## UO2Cl2 (Pnma)
r²SCAN results
entropy of lattice vibrations at 50 K: 21.5 J/(mol K)
entropy of lattice vibrations at 100 K: 56.0 J/(mol K)
entropy of lattice vibrations at 200 K: 113.5 J/(mol K)
entropy of lattice vibrations at 298 K: 154.0 J/(mol K)
entropy of lattice vibrations at 600 K: 233.0 J/(mol K)
entropy of lattice vibrations at 1000 K: 294.5 J/(mol K)
expt.: standard entropy = 36 cal/(mol K) (298 K, low-temperature heat capacity)

## intermetallic SrIn3 (Cmcm)
r²SCAN results
hull distance: 47 meV/atom
cohesive energy Ec: 2.69 eV per atom
electronic DOS g(EF): 0.34 per eV per atom
bare Sommerfeld coefficient: 3.20 mJ/(mol K²)
density: 6.20 g/cm^3

## Ag3BSe4 (Pmn21)
r²SCAN results
hull distance: 86 meV/atom
cohesive energy Ec: 3.18 eV per atom
electronic DOS g(EF): 0.72 per eV per atom
bare Sommerfeld coefficient: 13.60 mJ/(mol K²)
density: 6.09 g/cm^3

## intermetallic ScHfZr4 (Immm)
r²SCAN results
hull distance: 0.0 meV/atom
cohesive energy Ec: 5.56 eV per atom
electronic DOS g(EF): 0.50 per eV per atom
bare Sommerfeld coefficient: 7.02 mJ/(mol K²)
density: 7.17 g/cm^3
spin-orbit-corrected formation energy per atom: -0.036 eV per atom

## TiCoPtAl (I-4m2)
PBEsol+DMFT results
Sommerfeld coefficient: 4.348 mJ/(mol K²)

## ordered Mg0.75Hg0.25S (P-43m)
PBEsol results
wavenumber of the lowest-lying optical phonon at the Brillouin zone centre (negative if imaginary): 53.88 cm⁻¹
mean high-frequency relative permittivity: 5.133
mean linear thermal expansivity at 300 K: 3.803 ppm/K
heat-capacity-weighted average of the mode Grüneisen parameters at 300 K: 0.419
Cp (300 K): 44.68 J/(mol K)
third-law entropy at 298.15 K: 60.42 J/(mol K)

## melt-quenched amorphous Zr7Cu3
r²SCAN results
remark: a learned potential made the glass
vibrational entropy at 300 K: 4.64 k_B per atom
zero-point energy: 25.2 meV/atom

## intermetallic La6CoIn2Ga (R-3)
r²SCAN results
hull distance: 85 meV/atom
cohesive energy Ec: 3.97 eV per atom
electronic DOS g(EF): 0.69 per eV per atom
bare Sommerfeld coefficient: 16.3 mJ/(mol K²)
density: 6.76 g/cm^3

## hafnium iron carbide Hf3FeC (Cmcm)
r²SCAN results
hull distance: 112 meV/atom
cohesive energy Ec: 6.70 eV per atom
electronic DOS g(EF): 0.64 per eV per atom
bare Sommerfeld coefficient: 7.50 mJ/(mol K²)
density: 12.21 g/cm^3
spin-orbit-corrected formation energy per atom: -0.436 eV per atom

## amorphous W60Zr26Ta14
r²SCAN results
remark: a learned potential made the glass
electronic DOS g(EF): 0.80 per eV per atom
γ_band: 2.3 ×10⁻⁴ k_B/K per atom

## YSc3Zr2 (Cmcm)
r²SCAN results
hull distance: 76 meV/atom
cohesive energy Ec: 4.53 eV per atom
electronic DOS g(EF): 1.34 per eV per atom
bare Sommerfeld coefficient: 19.02 mJ/(mol K²)
density: 4.39 g/cm^3

## Ba3Ag4Sn4 (Immm)
r²SCAN results
hull distance: 22 meV/atom
cohesive energy Ec: 3.28 eV per atom
electronic DOS g(EF): 0.47 per eV per atom
bare Sommerfeld coefficient: 12.3 mJ/(mol K²)
density: 6.62 g/cm^3
spin-orbit-corrected formation energy per atom: -0.500 eV per atom